* Ru4Al13 (#12): DFT-r2SCAN interband ε2 (0.5 eV) 31, interband ε2 (0.75 eV) 16, interband ε2 (1 eV) 10, interband ε2 (1.25 eV) 9.8, interband ε2 (1.5 eV) 9.7, interband ε2 (2 eV) 11
* Ba2Au2Sb (#12): r2SCAN+rVV10 interband ε2 (0.5 eV) 12, interband ε2 (0.75 eV) 7.6, interband ε2 (1 eV) 10, interband ε2 (1.25 eV) 17, interband ε2 (1.5 eV) 13, interband ε2 (2 eV) 12